First-principles data

Compound, Space group, Functional, Remark, Net moment per formula unit [μB]
Ca4Nd2Pb2CO, P4/mmm, revTPSS, 4f moments left out, 0.00